Computed values

LaCrMnC2 (I-4m2) | DFT-r2SCAN | Bader partial charge averaged over La sites 1.52 e | Bader partial charge averaged over Cr sites 1.01 e | Bader partial charge averaged over Mn sites 0.75 e | Bader partial charge averaged over C sites -1.64 e
SrPrCuSe2S (Cmcm) | DFT-r2SCAN | formation energy per atom -1.81 eV/atom